Computed values

Li₃H₂ (space group R3̄m, No. 166) by r²SCAN, for the best-conducting or the mean polarisation -> interband onset energy (interband ε₂ = 1, best-conducting or average polarisation) 2.81 eV, energy of the lowest-lying plasmon mode for the most conducting or the mean polarization 2.12 eV
KRa₃F₆ (space group R3̄m, No. 166) by r²SCAN, for the best-conducting or the mean polarisation -> interband onset energy (interband ε₂ = 1, best-conducting or average polarisation) 10.04 eV, energy of the lowest-lying plasmon mode for the most conducting or the mean polarization 1.42 eV
TiTaS₄ (space group P2/m, No. 10) by r²SCAN, for the best-conducting or the mean polarisation -> interband onset energy (interband ε₂ = 1, best-conducting or average polarisation) 0.55 eV
Li₂Pt (space group P6/mmm, No. 191) by r²SCAN, for the best-conducting or the mean polarisation -> interband onset energy (interband ε₂ = 1, best-conducting or average polarisation) 0.70 eV, energy of the lowest-lying plasmon mode for the most conducting or the mean polarization 7.78 eV